First-principles data

Crystal	Symmetry	Theory	Remark	Result
LaCo₂Cu₂Ag intermetallic	#65	r²SCAN	-	net magnetic moment 0.00 μB per formula unit
InSBr	#31	r²SCAN	-	magnetic moment 0.00 μB per formula unit
Mn2SbAs	P-6m2	RPBE	-	magnetic moment per formula unit 6.52 μB
PtFe₅ intermetallic	#2	PBEsol	another spin order may be lower	magnetic moment per formula unit 13.52 μB
SrCd4Ge3	P4/mmm	r²SCAN	-	magnetic moment 0.00 μB per formula unit
CeRhHg₂In₃ intermetallic	#115	LDA	another spin order may be lower	total spin moment 0.64 μB per formula unit
Mo2MnB4	Immm	r²SCAN	-	total magnetic moment per formula unit 0.00 μB
LiTiAl₆ intermetallic	#123	r²SCAN	-	magnetic moment per formula unit 0.00 μB
LiLa2FeO6	P21/c	PBE	-	magnetic moment 0.00 μB/formula unit
LiLaTa2O7	I-4m2	r²SCAN	-	total magnetic moment 0.00 μB/formula unit
LiBiMnO4	Imma	r²SCAN	-	net magnetic moment 0.00 μB per formula unit
Zr₄IrBi₂ intermetallic	#140	r²SCAN	-	magnetic moment per formula unit 0.00 μB
VHf₂Se₂S₄	#12	r²SCAN	another spin order may be lower	net moment 1.05 μB/formula unit
RbMnSeCl6	P1	r2SCAN+U+rVV10	-	net magnetic moment 4.00 μB/formula unit
W₄Se₅S₃	#160	r2SCAN+rVV10	-	total magnetic moment 0.00 μB per formula unit
Lu₅Mo₂O₁₂ (lutetium molybdenum oxide)	#5	r2SCAN+U	-	total magnetic moment per formula unit 1.00 μB
SrCuTeO4	Cc	r2SCAN+rVV10	-	total spin moment 0.00 μB per formula unit
Mg₁₅PdS₁₆ (magnesium palladium sulfide)	#229	r2SCANh	-	net magnetic moment 0.00 μB/formula unit
CaAcPtGe	Amm2	r²SCAN	-	magnetic moment 0.00 μB/formula unit
Th2SbN2	I4/mmm	r²SCAN	-	magnetic moment 0.00 μB/formula unit
Mn₃FePt₄ intermetallic	#10	r²SCAN	another spin order may be lower	magnetic moment per formula unit 16.74 μB
MoPt₂Co intermetallic	#123	AM05	-	total magnetic moment per formula unit 2.29 μB
Gd3CoAu	C2/m	PBE+U	another spin order may be lower	net magnetic moment per f.u. 22.43 Bohr magnetons
Li₃BiZn₂O₆ (lithium bismuth zinc oxide)	#70	r2SCAN+rVV10	-	magnetic moment 0.00 μB/formula unit